Calculated properties

| crystal | space group | functional | remark | result |
|---|---|---|---|---|
| Fe11Rh2Pt3 | Pm-3m | r²SCAN | - | magnetic moment 37.22 μB/formula unit |
| CaMn2O3 | Immm | GGA-PBEsol | another spin order may be lower | total moment μ_tot 9.81 μB per formula unit |
| NaHfPd6 | P4/mmm | r²SCAN | - | net moment per formula unit 0.00 μB |
| MgPd5Bi | P4/mmm | r²SCAN | - | net magnetic moment 0.00 μB/formula unit |
| U2Cu4Bi5 | I4/mmm | GGA-PBEsol | not the ground state | net moment 4.50 μB/formula unit |
| Ti2Ir2GaAl | P-6m2 | r²SCAN | - | total spin moment per formula unit 0.00 μB |
| tetrataenite (FeNi) | - | BLYP | - | magnetic moment 3.18 μB per formula unit |
| Zn2(Se2)2·11H2O | P21 | r²SCAN+rVV10 | - | total spin moment 0.00 μB/formula unit |